r2SCAN+rVV10 predicts that C10H22Br2N2 in C2/c has a formation energy per atom of -0.24 eV atom⁻¹.
r2SCAN+rVV10 predicts that NpIBr6 in C2/m, no. 12 has a formation energy per atom of -0.96 eV atom⁻¹.